First-principles data

Calculations on triclinic MnAl2SeS3 in No. 1 with r2SCAN yield a second-order elastic constant C24 of -3.4 GPa, a second-order elastic constant C25 of -1.2 GPa, a second-order elastic constant C26 of -0.5 GPa, a second-order elastic constant C34 of -2.3 GPa, a second-order elastic constant C35 of -2.8 GPa and a second-order elastic constant C36 of 0.7 GPa.